| Compound | Space group | Theory | Result |
|---|---|---|---|
| LaYMgO4 | P4122 | r2SCAN | cell volume V 436.0 Å³; number of formula units Z 4 |
| Li4CrO4 | Cmcm | r²SCAN+U | cell volume V (36 atoms) 345.2 Å³ |
| TiNbMoCo | F-43m | AM05 | cell volume V (16 atoms) 232.1 Å³ |
| PdPt3Ge4 | Pm | PBEsol | cell volume V (Z = 1) 128.8 Å³ |
| ordered In0.75Ga0.25P | P-43m | LDA | cell volume V 189.4 Å³; number of atoms in the cell 8 |
| anti-CdI2-type Ti2O | P-3m1 | PBE | cell volume V 37.07 Å³; number of formula units Z 1 |
| Y3Ni4Ge4 | Immm | r2SCAN | cell volume V 381.9 Å³; number of formula units Z 2; volume per atom 17.36 Å³ |
| ZrZn2Al5 | P-1 | HSE06 | cell volume V 136.7 Å³; number of formula units Z 1 |